| Crystal | Space group | Functional | Result |
|---|---|---|---|
| Ni₆SnTe₂ | No. 107 | r²SCAN | C11 182 GPa; C12 74.0 GPa; C13 98.5 GPa; C33 177 GPa; C44 63.1 GPa; C66 44.1 GPa |
| Y₄Pd₃Ag | No. 25 | r²SCAN | C11 100 GPa; C12 67.9 GPa; C13 61.0 GPa; C22 116 GPa; C23 77.9 GPa; C33 126 GPa |
| HfZr₂As₃ | No. 71 | r²SCAN | C44 40.8 GPa; C55 137 GPa; C66 40.5 GPa |
| Sc₃Co₂Si₃ | No. 63 | r²SCAN | C11 245 GPa; C12 89.0 GPa; C13 50.9 GPa; C22 220 GPa; C23 71.7 GPa; C33 246 GPa |